{"formula": "Th2Cu", "sg": "I4/mcm", "xc": "PET-OMat-S (machine-learned potential)", "volume of the unit cell [Å³]": 308.4, "number of atoms in the cell": 12}
{"formula": "Ag3Pd2Mo2Cl13", "sg": "P-1", "xc": "r2SCAN+U+rVV10", "volume of the unit cell (Z = 1) [Å³]": 464.6}
{"formula": "GeTe2", "sg": "P-3m1", "xc": "DFT-HSE06", "volume of the unit cell [Å³]": 80.95, "number of formula units Z": 1}
{"formula": "RbLiO", "sg": "Pnma", "xc": "DFT-r2SCAN", "volume of the unit cell (Z = 4) [Å³]": 202.3}
{"formula": "ScHfAg", "sg": "P21/m", "xc": "PET-MAD-S 1.6 (machine-learned potential)", "volume of the unit cell (6 atoms) [Å³]": 124.3, "volume per atom [Å³]": 20.72}
{"formula": "SrCd2GeSi", "sg": "Fmm2", "xc": "DFT-r2SCAN", "volume of the unit cell (20 atoms) [Å³]": 464.4}
{"formula": "LaAlSn", "sg": "P-6m2", "xc": "vdW-DF3-opt1", "volume of the unit cell [Å³]": 78.23, "number of atoms in the cell": 3}
{"formula": "Ti2PdPtGe2", "sg": "P-4m2", "xc": "r2SCAN+SOC", "volume of the unit cell [Å³]": 104.3, "number of atoms in the cell": 6, "volume per atom [Å³]": 17.38}
{"formula": "BaMgGe", "sg": "P4/nmm", "xc": "MACE-MPA-0 (machine-learned potential)", "volume of the unit cell [Å³]": 175.4, "number of atoms in the cell": 6}
{"formula": "BaSi2O5", "sg": "Pnma", "xc": "DFT-r2SCAN", "volume of the unit cell (32 atoms) [Å³]": 506.2}
{"formula": "Mn5Al2Si", "sg": "I4/mmm", "xc": "DFT-r2SCAN", "volume of the unit cell [Å³]": 206.4, "number of atoms in the cell": 16, "volume per atom [Å³]": 12.90}
{"formula": "Y2Re4SiGeC2", "sg": "Amm2", "xc": "rev-vdW-DF2", "volume of the unit cell [Å³]": 316.1, "number of formula units Z": 2}
{"formula": "Sr2AgGaO4", "sg": "P4/mmm", "xc": "AM05", "volume of the unit cell [Å³]": 122.7, "number of atoms in the cell": 8, "volume per atom [Å³]": 15.34}
{"formula": "Mn3Ni12Sb", "sg": "Im-3m", "xc": "DFT-r2SCAN", "volume of the unit cell [Å³]": 369.3, "number of formula units Z": 2}
{"formula": "Ni2GeSi", "sg": "Pmc21", "xc": "DFT-r2SCAN", "volume of the unit cell [Å³]": 100.9, "number of atoms in the cell": 8}
{"formula": "CrPtAl", "sg": "P63/mmc", "xc": "vdW-DF-cx", "remark": "not the ground state", "volume of the unit cell (Z = 2) [Å³]": 87.59}
{"formula": "Ti2ZnN", "sg": "R-3m", "xc": "DFT-PBEsol", "volume of the unit cell (hexagonal axes) [Å³]": 152.1, "number of atoms in the cell": 12, "volume per atom [Å³]": 12.67}
{"formula": "CsZnNpTe3", "sg": "Cmcm", "xc": "r2SCAN+rVV10", "volume of the unit cell (24 atoms) [Å³]": 886.8}
{"formula": "YCoGa5", "sg": "P4/mmm", "xc": "PET-OMat-S (machine-learned potential)", "volume of the unit cell (Z = 1) [Å³]": 122.4}
{"formula": "MoCo3Al2", "sg": "P4/mmm", "xc": "SevenNet-l3i5 (machine-learned potential)", "volume of the unit cell (6 atoms) [Å³]": 74.13, "volume per atom [Å³]": 12.35}
{"formula": "HfMoN2", "sg": "Pnma", "xc": "DFT-r2SCAN", "volume of the unit cell [Å³]": 173.0, "number of atoms in the cell": 16, "volume per atom [Å³]": 10.81}
{"formula": "NaMoF6", "sg": "Fm-3m", "xc": "DFT-r2SCAN", "volume of the unit cell (32 atoms) [Å³]": 566.1}
{"formula": "GaAlO3", "sg": "R-3", "xc": "DFT-PBEsol", "volume of the unit cell (hexagonal axes) [Å³]": 274.2, "number of atoms in the cell": 30, "volume per atom [Å³]": 9.139}
{"formula": "DyRuSi", "sg": "Pnma", "xc": "DFT-r2SCAN", "volume of the unit cell [Å³]": 212.4, "number of formula units Z": 4}